Computed values

CrRhNi2 (space group F222) (+1.2% biaxial strain in the (001) plane) was studied in DFT-r2SCAN (remark: doubtful), where its first-shell Cr bond distance (max.) equals 2.586 Å and its strain component in the direction normal to (001) equals -1.212 %.